r²SCAN+U predicts that MnPO4 (C2/c) has a heat capacity C<sub>v</sub> at 50 K of 9.6 J/(mol K), a heat capacity C<sub>v</sub> at 100 K of 34.2 J/(mol K), a heat capacity C<sub>v</sub> at 200 K of 72.6 J/(mol K), a heat capacity C<sub>v</sub> at 298 K of 96.0 J/(mol K), a heat capacity C<sub>v</sub> at 600 K of 129.0 J/(mol K) and a heat capacity C<sub>v</sub> at 1000 K of 141.6 J/(mol K).

r²SCAN+rVV10 gives MoSbOF<sub>9</sub> (P2<sub>1</sub>/c) a heat capacity C<sub>v</sub> at 50 K of 65 J/(mol K), a heat capacity C<sub>v</sub> at 100 K of 128 J/(mol K), a heat capacity C<sub>v</sub> at 200 K of 199 J/(mol K), a heat capacity C<sub>v</sub> at 298 K of 235 J/(mol K), a heat capacity C<sub>v</sub> at 600 K of 277 J/(mol K) and a heat capacity C<sub>v</sub> at 1000 K of 290 J/(mol K).

r²SCAN+rVV10 gives monoclinic K2SmP2S7 (C2) a heat capacity C<sub>v</sub> at 50 K of 85 J/(mol K), a heat capacity C<sub>v</sub> at 100 K of 162 J/(mol K), a heat capacity C<sub>v</sub> at 200 K of 232 J/(mol K), a heat capacity C<sub>v</sub> at 298 K of 260 J/(mol K), a heat capacity C<sub>v</sub> at 600 K of 288 J/(mol K) and a heat capacity C<sub>v</sub> at 1000 K of 295 J/(mol K).

r²SCAN+rVV10 gives CoTaTe<sub>2</sub> (P3m1) a heat capacity C<sub>v</sub> at 50 K of 31.6 J/(mol K), a heat capacity C<sub>v</sub> at 100 K of 65.6 J/(mol K), a heat capacity C<sub>v</sub> at 200 K of 88.4 J/(mol K), a heat capacity C<sub>v</sub> at 298 K of 94.4 J/(mol K), a heat capacity C<sub>v</sub> at 600 K of 98.4 J/(mol K) and a heat capacity C<sub>v</sub> at 1000 K of 99.2 J/(mol K).

r²SCAN+rVV10 predicts that TlTmSe<sub>2</sub> (R-3m) has a heat capacity C<sub>v</sub> at 50 K of 52.8 J/(mol K), a heat capacity C<sub>v</sub> at 100 K of 81.2 J/(mol K), a heat capacity C<sub>v</sub> at 200 K of 94.4 J/(mol K), a heat capacity C<sub>v</sub> at 298 K of 97.2 J/(mol K), a heat capacity C<sub>v</sub> at 600 K of 99.2 J/(mol K) and a heat capacity C<sub>v</sub> at 1000 K of 99.6 J/(mol K).

r2SCAN meta-GGA gives Sr<sub>2</sub>Ga<sub>2</sub>O<sub>5</sub> (Pbca) a heat capacity C<sub>v</sub> at 50 K of 35.1 J/(mol K), a heat capacity C<sub>v</sub> at 100 K of 86.4 J/(mol K), a heat capacity C<sub>v</sub> at 200 K of 148.5 J/(mol K), a heat capacity C<sub>v</sub> at 298 K of 179.1 J/(mol K), a heat capacity C<sub>v</sub> at 600 K of 210.6 J/(mol K) and a heat capacity C<sub>v</sub> at 1000 K of 219.6 J/(mol K).

r2SCAN meta-GGA predicts that Ca2AuN (Cmcm) has a heat capacity C<sub>v</sub> at 50 K of 28.4 J/(mol K), a heat capacity C<sub>v</sub> at 100 K of 54.8 J/(mol K), a heat capacity C<sub>v</sub> at 200 K of 80.8 J/(mol K), a heat capacity C<sub>v</sub> at 298 K of 90.0 J/(mol K), a heat capacity C<sub>v</sub> at 600 K of 97.2 J/(mol K) and a heat capacity C<sub>v</sub> at 1000 K of 98.8 J/(mol K).

r2SCAN meta-GGA gives LiCoC<sub>4</sub>O<sub>4</sub> (P-43m) a heat capacity C<sub>v</sub> at 50 K of 63 J/(mol K), a heat capacity C<sub>v</sub> at 100 K of 91 J/(mol K), a heat capacity C<sub>v</sub> at 200 K of 138 J/(mol K), a heat capacity C<sub>v</sub> at 298 K of 169 J/(mol K), a heat capacity C<sub>v</sub> at 600 K of 208 J/(mol K) and a heat capacity C<sub>v</sub> at 1000 K of 228 J/(mol K).

r²SCAN+rVV10 gives Sr2GaSiP (P21/m) a heat capacity C<sub>v</sub> at 50 K of 41.5 J/(mol K), a heat capacity C<sub>v</sub> at 100 K of 80.0 J/(mol K), a heat capacity C<sub>v</sub> at 200 K of 108.5 J/(mol K), a heat capacity C<sub>v</sub> at 298 K of 116.5 J/(mol K), a heat capacity C<sub>v</sub> at 600 K of 122.5 J/(mol K) and a heat capacity C<sub>v</sub> at 1000 K of 124.0 J/(mol K).

Experiment gives PtS (P42/mmc) a heat capacity of 43.4 J/(mol K) (298.15 K). r2SCAN meta-GGA gives platinum(II) sulfide (PtS) (P4<sub>2</sub>/m) a heat capacity C<sub>v</sub> at 50 K of 11.4 J/(mol K), a heat capacity C<sub>v</sub> at 100 K of 23.4 J/(mol K), a heat capacity C<sub>v</sub> at 200 K of 37.6 J/(mol K), a heat capacity C<sub>v</sub> at 298 K of 43.4 J/(mol K), a heat capacity C<sub>v</sub> at 600 K of 48.2 J/(mol K) and a heat capacity C<sub>v</sub> at 1000 K of 49.2 J/(mol K).

r²SCAN+rVV10 predicts that CuC<sub>6</sub>H<sub>8</sub>O<sub>4</sub>·2H<sub>2</sub>O (P-1) has a heat capacity C<sub>v</sub> at 50 K of 42 J/(mol K), a heat capacity C<sub>v</sub> at 100 K of 102 J/(mol K), a heat capacity C<sub>v</sub> at 200 K of 178 J/(mol K), a heat capacity C<sub>v</sub> at 298 K of 240 J/(mol K), a heat capacity C<sub>v</sub> at 600 K of 385 J/(mol K) and a heat capacity C<sub>v</sub> at 1000 K of 482 J/(mol K).

Experiment gives CaCr2O4 (phase not stated) a heat capacity of 146.65 J/(mol K) (298 K). r²SCAN+U predicts that calcium chromite (CaCr<sub>2</sub>O<sub>4</sub>) (Pmmn) has a heat capacity C<sub>v</sub> at 50 K of 8.4 J/(mol K), a heat capacity C<sub>v</sub> at 100 K of 36.4 J/(mol K), a heat capacity C<sub>v</sub> at 200 K of 95.2 J/(mol K), a heat capacity C<sub>v</sub> at 298 K of 128.1 J/(mol K), a heat capacity C<sub>v</sub> at 600 K of 161.0 J/(mol K) and a heat capacity C<sub>v</sub> at 1000 K of 169.4 J/(mol K).

r²SCAN+U predicts that K<sub>2</sub>Zn<sub>4</sub>Mn<sub>2</sub>Si<sub>4</sub>O<sub>15</sub> (Imm2) has a heat capacity C<sub>v</sub> at 50 K of 94 J/(mol K), a heat capacity C<sub>v</sub> at 100 K of 227 J/(mol K), a heat capacity C<sub>v</sub> at 200 K of 392 J/(mol K), a heat capacity C<sub>v</sub> at 298 K of 486 J/(mol K), a heat capacity C<sub>v</sub> at 600 K of 605 J/(mol K) and a heat capacity C<sub>v</sub> at 1000 K of 645 J/(mol K).

r²SCAN+rVV10 gives Sr<sub>4</sub>SnSe<sub>5</sub> (I4) a heat capacity C<sub>v</sub> at 50 K of 115 J/(mol K), a heat capacity C<sub>v</sub> at 100 K of 198 J/(mol K), a heat capacity C<sub>v</sub> at 200 K of 235 J/(mol K), a heat capacity C<sub>v</sub> at 298 K of 243 J/(mol K), a heat capacity C<sub>v</sub> at 600 K of 248 J/(mol K) and a heat capacity C<sub>v</sub> at 1000 K of 249 J/(mol K).

r2SCAN meta-GGA predicts that Y2Mo4O15 (P21/c) has a heat capacity C<sub>v</sub> at 50 K of 84 J/(mol K), a heat capacity C<sub>v</sub> at 100 K of 193 J/(mol K), a heat capacity C<sub>v</sub> at 200 K of 323 J/(mol K), a heat capacity C<sub>v</sub> at 298 K of 388 J/(mol K), a heat capacity C<sub>v</sub> at 600 K of 475 J/(mol K) and a heat capacity C<sub>v</sub> at 1000 K of 504 J/(mol K).

r2SCAN meta-GGA predicts that strontium nitride fluoride (Sr<sub>2</sub>NF) (Fd-3m) has a heat capacity C<sub>v</sub> at 50 K of 25.2 J/(mol K), a heat capacity C<sub>v</sub> at 100 K of 58.0 J/(mol K), a heat capacity C<sub>v</sub> at 200 K of 83.2 J/(mol K), a heat capacity C<sub>v</sub> at 298 K of 91.2 J/(mol K), a heat capacity C<sub>v</sub> at 600 K of 97.6 J/(mol K) and a heat capacity C<sub>v</sub> at 1000 K of 98.8 J/(mol K).

r2SCAN meta-GGA gives ScAu<sub>4</sub> (I4/m) a heat capacity C<sub>v</sub> at 50 K of 64.0 J/(mol K), a heat capacity C<sub>v</sub> at 100 K of 99.5 J/(mol K), a heat capacity C<sub>v</sub> at 200 K of 117.0 J/(mol K), a heat capacity C<sub>v</sub> at 298 K of 121.0 J/(mol K), a heat capacity C<sub>v</sub> at 600 K of 124.0 J/(mol K) and a heat capacity C<sub>v</sub> at 1000 K of 124.5 J/(mol K).

r2SCAN meta-GGA predicts that HgCd<sub>5</sub>O<sub>6</sub> (C2/m) has a heat capacity C<sub>v</sub> at 50 K of 73 J/(mol K), a heat capacity C<sub>v</sub> at 100 K of 157 J/(mol K), a heat capacity C<sub>v</sub> at 200 K of 240 J/(mol K), a heat capacity C<sub>v</sub> at 298 K of 269 J/(mol K), a heat capacity C<sub>v</sub> at 600 K of 290 J/(mol K) and a heat capacity C<sub>v</sub> at 1000 K of 296 J/(mol K).

r2SCAN meta-GGA predicts that Zr<sub>11</sub>Os<sub>4</sub> (Fm-3m) has a heat capacity C<sub>v</sub> at 50 K of 135 J/(mol K), a heat capacity C<sub>v</sub> at 100 K of 267 J/(mol K), a heat capacity C<sub>v</sub> at 200 K of 342 J/(mol K), a heat capacity C<sub>v</sub> at 298 K of 358 J/(mol K), a heat capacity C<sub>v</sub> at 600 K of 370 J/(mol K) and a heat capacity C<sub>v</sub> at 1000 K of 372 J/(mol K).

r²SCAN+U gives Mg<sub>6</sub>ZnMnO<sub>8</sub> (P4/mmm) a heat capacity C<sub>v</sub> at 50 K of 14 J/(mol K), a heat capacity C<sub>v</sub> at 100 K of 88 J/(mol K), a heat capacity C<sub>v</sub> at 200 K of 237 J/(mol K), a heat capacity C<sub>v</sub> at 298 K of 309 J/(mol K), a heat capacity C<sub>v</sub> at 600 K of 373 J/(mol K) and a heat capacity C<sub>v</sub> at 1000 K of 389 J/(mol K).

r2SCAN meta-GGA gives IrTaO4 (I41md) a heat capacity C<sub>v</sub> at 50 K of 16.8 J/(mol K), a heat capacity C<sub>v</sub> at 100 K of 44.4 J/(mol K), a heat capacity C<sub>v</sub> at 200 K of 85.2 J/(mol K), a heat capacity C<sub>v</sub> at 298 K of 109.2 J/(mol K), a heat capacity C<sub>v</sub> at 600 K of 136.8 J/(mol K) and a heat capacity C<sub>v</sub> at 1000 K of 144.6 J/(mol K).

r2SCAN meta-GGA predicts that perovskite-type cadmium metagermanate (CdGeO3) has a heat capacity C<sub>v</sub> at 50 K of 14.0 J/(mol K), a heat capacity C<sub>v</sub> at 100 K of 39.5 J/(mol K), a heat capacity C<sub>v</sub> at 200 K of 77.5 J/(mol K), a heat capacity C<sub>v</sub> at 298 K of 97.0 J/(mol K), a heat capacity C<sub>v</sub> at 600 K of 116.0 J/(mol K) and a heat capacity C<sub>v</sub> at 1000 K of 121.5 J/(mol K).

r2SCAN meta-GGA predicts that K<sub>2</sub>Zn<sub>3</sub>O<sub>4</sub> (C2/c) has a heat capacity C<sub>v</sub> at 50 K of 45.0 J/(mol K), a heat capacity C<sub>v</sub> at 100 K of 102.6 J/(mol K), a heat capacity C<sub>v</sub> at 200 K of 164.7 J/(mol K), a heat capacity C<sub>v</sub> at 298 K of 190.8 J/(mol K), a heat capacity C<sub>v</sub> at 600 K of 215.1 J/(mol K) and a heat capacity C<sub>v</sub> at 1000 K of 220.5 J/(mol K).

r2SCAN meta-GGA predicts that Dy<sub>3</sub>CuSiS<sub>7</sub> (P6<sub>3</sub>) has a heat capacity C<sub>v</sub> at 50 K of 71 J/(mol K), a heat capacity C<sub>v</sub> at 100 K of 156 J/(mol K), a heat capacity C<sub>v</sub> at 200 K of 238 J/(mol K), a heat capacity C<sub>v</sub> at 298 K of 266 J/(mol K), a heat capacity C<sub>v</sub> at 600 K of 290 J/(mol K) and a heat capacity C<sub>v</sub> at 1000 K of 296 J/(mol K).

r²SCAN+rVV10 gives C8H18BrLiN2O4 (Fdd2) a heat capacity C<sub>v</sub> at 50 K of 82 J/(mol K), a heat capacity C<sub>v</sub> at 100 K of 153 J/(mol K), a heat capacity C<sub>v</sub> at 200 K of 241 J/(mol K), a heat capacity C<sub>v</sub> at 298 K of 313 J/(mol K), a heat capacity C<sub>v</sub> at 600 K of 496 J/(mol K) and a heat capacity C<sub>v</sub> at 1000 K of 636 J/(mol K).

r2SCAN meta-GGA predicts that platinum diphosphide (PtP<sub>2</sub>) (Pnnm) has a heat capacity C<sub>v</sub> at 50 K of 8.7 J/(mol K), a heat capacity C<sub>v</sub> at 100 K of 25.5 J/(mol K), a heat capacity C<sub>v</sub> at 200 K of 50.7 J/(mol K), a heat capacity C<sub>v</sub> at 298 K of 61.8 J/(mol K), a heat capacity C<sub>v</sub> at 600 K of 71.1 J/(mol K) and a heat capacity C<sub>v</sub> at 1000 K of 73.5 J/(mol K).

r2SCAN meta-GGA gives Heusler Ru<sub>2</sub>HfSn (Fm-3m) a heat capacity C<sub>v</sub> at 50 K of 23.2 J/(mol K), a heat capacity C<sub>v</sub> at 100 K of 62.8 J/(mol K), a heat capacity C<sub>v</sub> at 200 K of 88.0 J/(mol K), a heat capacity C<sub>v</sub> at 298 K of 94.0 J/(mol K), a heat capacity C<sub>v</sub> at 600 K of 98.4 J/(mol K) and a heat capacity C<sub>v</sub> at 1000 K of 99.2 J/(mol K).

Experiment gives Bi2S3 (Pnma) a heat capacity of 30.4 cal/(mol K) (284 to 372 K, mean over range). r²SCAN+rVV10 gives bismuth sulfide (Bi<sub>2</sub>S<sub>3</sub>) (R-3c) a heat capacity C<sub>v</sub> at 50 K of 51.5 J/(mol K), a heat capacity C<sub>v</sub> at 100 K of 88.0 J/(mol K), a heat capacity C<sub>v</sub> at 200 K of 112.5 J/(mol K), a heat capacity C<sub>v</sub> at 298 K of 119.0 J/(mol K), a heat capacity C<sub>v</sub> at 600 K of 123.0 J/(mol K) and a heat capacity C<sub>v</sub> at 1000 K of 124.0 J/(mol K).

r2SCAN meta-GGA predicts that lutetium pyrosilicate (Lu<sub>2</sub>Si<sub>2</sub>O<sub>7</sub>) (P2<sub>1</sub>/c) has a heat capacity C<sub>v</sub> at 50 K of 31 J/(mol K), a heat capacity C<sub>v</sub> at 100 K of 77 J/(mol K), a heat capacity C<sub>v</sub> at 200 K of 145 J/(mol K), a heat capacity C<sub>v</sub> at 298 K of 187 J/(mol K), a heat capacity C<sub>v</sub> at 600 K of 242 J/(mol K) and a heat capacity C<sub>v</sub> at 1000 K of 262 J/(mol K).

r²SCAN+rVV10 predicts that BaMo<sub>3</sub>Te<sub>3</sub> (P6<sub>3</sub>/m) has a heat capacity C<sub>v</sub> at 50 K of 65.8 J/(mol K), a heat capacity C<sub>v</sub> at 100 K of 122.5 J/(mol K), a heat capacity C<sub>v</sub> at 200 K of 157.5 J/(mol K), a heat capacity C<sub>v</sub> at 298 K of 166.6 J/(mol K), a heat capacity C<sub>v</sub> at 600 K of 172.2 J/(mol K) and a heat capacity C<sub>v</sub> at 1000 K of 173.6 J/(mol K).

r2SCAN meta-GGA predicts that sulvanite copper niobium selenide (Cu3NbSe4) has a heat capacity C<sub>v</sub> at 50 K of 64.8 J/(mol K), a heat capacity C<sub>v</sub> at 100 K of 131.2 J/(mol K), a heat capacity C<sub>v</sub> at 200 K of 176.0 J/(mol K), a heat capacity C<sub>v</sub> at 298 K of 188.0 J/(mol K), a heat capacity C<sub>v</sub> at 600 K of 196.8 J/(mol K) and a heat capacity C<sub>v</sub> at 1000 K of 198.4 J/(mol K).

r2SCAN meta-GGA predicts that Gd<sub>3</sub>BiO<sub>7</sub> (Cmcm) has a heat capacity C<sub>v</sub> at 50 K of 48 J/(mol K), a heat capacity C<sub>v</sub> at 100 K of 109 J/(mol K), a heat capacity C<sub>v</sub> at 200 K of 188 J/(mol K), a heat capacity C<sub>v</sub> at 298 K of 224 J/(mol K), a heat capacity C<sub>v</sub> at 600 K of 260 J/(mol K) and a heat capacity C<sub>v</sub> at 1000 K of 268 J/(mol K).